Calculated properties

We ran r²SCAN+rVV10 on CsSb2Br7 (space group Fmm2) and found that its formation energy is -0.94 eV/atom.

We ran r²SCAN+rVV10 on YBi₃O₂S₄ (space group P4mm, No. 99) and found that its volume is 21.4 Å³/atom.

We ran DFT-r2SCAN on LiAu₂Al (space group Fm3̄m, No. 225) and found that its density is 11.71 g/cm³, its cohesive energy is 3.56 eV/atom and its states at Fermi level is 0.24 per eV per atom.

When PbHfO4 (space group P21212) is calculated with DFT-r2SCAN, the bulk modulus is 139 GPa.

We ran DFT-HSE06 on K₂BaMgSb₂ (space group Pmc2₁, No. 26) and found that its volume is 36.0 Å³/atom.

We ran DFT-r2SCAN on PaHfPt4 (space group I4mm) and found that its formation energy is -1.15 eV/atom.

We ran r²SCAN+rVV10 on (NH₄)₃Si₄H₈Cl₃ (space group P2, No. 3) and found that its volume is 11.1 Å³/atom.

We ran DFT-r2SCAN on NiBe₂ (space group I4/mmm, No. 139) and found that its net magnetic moment is 0.12 μB/atom.

When YbHfO₃ (space group Pnma, No. 62) is calculated with DFT-HSE06, the formation energy is -3.41 eV/atom.

We ran DFT-r2SCAN on Li₂CeP₂ (space group P3̄m1, No. 164) and found that its density is 3.61 g/cm³, its energy above competing phases is 10 meV/atom and its cohesive energy is 3.93 eV/atom. Experiment gives Li2CeP2 (P-3m1) a density of 3.45 g/cm³ (hexagonal, X-ray density, X-ray diffraction).

We ran PET-OMAD-S (machine-learned potential) on rock-salt LaS (space group Fm3̄m, No. 225) and found that its longitudinal speed of sound in a polycrystal is 4.953 km/s, its transverse speed of sound in a polycrystal is 2.262 km/s and its elastic Debye temperature is 260.6 K. Experimentally, it has a Debye temperature of 276 K (NaCl type, calorimetric, from specific heat at helium temperatures).

When Mg₂PCl (space group R3m, No. 160) is calculated with RPBE, the calculated band gap is 0.54 eV.

We ran DFT-PBE on USiTe₃ (space group R3̄, No. 148) and found that its largest atomic moment is 2.57 μB, its magnetisation is 0.00 T, its size of the spin polarisation at Fermi level is 0.0 % and its lead of parallel spins over the best other order is 0.0 meV per magnetic atom.

We ran DFT-r2SCAN on LiPaO₃ (space group Pnma, No. 62) and found that its density is 8.68 g/cm³ and its cohesive energy is 6.65 eV/atom.

We ran DFT-PBE on the (100) surface of Sr2CuO3 (space group Immm) (5.3 Å film) and found that its mean distance to the nearest neighbour is 2.086 Å, its distance between the film's outermost nuclei is 3.738 Å and its shortest distance between two atoms is 1.971 Å.

We ran PBE0 on Sn₃SiO₈ (space group Cmmm, No. 65) and found that its calculated smallest direct gap is 3.777 eV.